When MgGaAlTe4 (space group No. 82) is calculated with DFT-r2SCAN, the unit cell volume is 458.6 Å³ and the number of formula units Z is 2.

We ran DFT-PBE on K2SeBr3I3 (space group No. 160) and found that its volume of the conventional unit cell (hexagonal axes, Z = 3) is 1066 Å³ and its volume per atom is 39.47 Å³.

We ran DFT-PBE on FeBe2 (space group P-62m) and found that its cell volume is 75.33 Å³ and its number of formula units Z is 3.

When HgTl2PbBr4 (space group C2/m) is calculated with PBEsol+D3(BJ) (remark: doubtful: it relaxed to a cell whose proportions differ from the given one's by over 8%), the unit cell volume (Z = 2) is 479.5 Å³.